compound, symmetry, method, result
SbClOF8, "Pna21, no. 33", r²SCAN+rVV10, shear modulus μ 7 GPa; modulus of elasticity in tension 19 GPa
Ag2CdZn3Ga2S8, "P1, no. 1", r2SCAN, shear modulus μ 25.4 GPa; modulus of elasticity in tension 68.0 GPa; transverse contraction ratio 0.34; ρ 4.50 g/cm^3; K 70.3 GPa; universal anisotropic index 0.22